Compound & Symmetry & Functional & Result \\
\hline
monoclinic Hf1 I2 Se2 & C2/m & HSE06+D3 & unit cell volume (20 atoms) 601.4 Å³; volume per atom 30.07 Å³ \\
hexagonal C2 Hf4 S1 Si1 & P-6m2 & BEEF-vdW & volume of the unit cell (Z = 1) 122.1 Å³ \\
cubic Bi1 K2 O6 Ta1 & Fm-3m & HSE & unit-cell volume 534.8 Å³; number of atoms in the cell 40 \\
tetragonal Co2 Ga1 N1 Ni1 & P4/mmm & PET-OMat-S (machine-learned potential) & volume of the conventional unit cell (Z = 1) 52.98 Å³ \\
Cs2InGaBr6 & Fm-3m & r2SCAN+rVV10 & unit cell volume 1371 Å³; number of atoms in the cell 40 \\
NbP & P-6m2 & r²SCAN & conventional cell volume (Z = 1) 32.04 Å³ \\
tetragonal Hf1 O4 Sn2 & P4₂/mbc & MACE-MPA-0 (machine-learned potential) & cell volume V 491.3 Å³; number of formula units Z 4; volume per atom 17.55 Å³ \\
tetragonal Br5 Cs2 Ge1 I1 & I4mm & GGA-PBEsol & volume of the conventional unit cell (18 atoms) 630.5 Å³ \\